compound  symmetry  system  method  remark  Seebeck coefficient (1e+18 cm⁻³ doping, 900 K) [μV K⁻¹]  Seebeck coefficient (1e+19 cm⁻³ doping, 900 K) [μV K⁻¹]  Seebeck coefficient (1e+20 cm⁻³ doping, 900 K) [μV K⁻¹]  Seebeck coefficient (1e+21 cm⁻³ doping, 900 K) [μV K⁻¹]
cesium tribromide  Pnma, No. 62  conduction electrons  HSE06 + spin-orbit coupling  The electrons are so heavy that they may hop rather than move in bands, which the calculation assumes  -801  -603  -404  -201
CsCu₂Cl₃  Cmcm, No. 63  holes  r2SCAN + spin-orbit coupling  The holes are so heavy that they may hop rather than move in bands, which the calculation assumes  893  695  496  300